Task: estimate the r²SCAN result for Na$_{2}$Dy$_{3}$O$_{10}$B$_{3}$ (space group Cm) (remark: 4f moments left out).
Answer: magnetic moment 0.00 μB/formula unit

Task: estimate the r2SCAN+rVV10 result for In$_{3}$AsS$_{3}$ (space group Cm).
Answer: net magnetic moment per f.u. 0.00 μB

Q: What does r2SCAN+rVV10 give for TcLi$_{2}$I$_{6}$ (space group R$\bar{3}$)?
A: The net magnetic moment is 0.00 μB per formula unit.

Task: estimate the optB88-vdW+U+SOC result for zircon-type gadolinium orthoarsenate (remark: other calculations of this phase find no net moment).
Answer: magnetic moment per formula unit 6.95 μB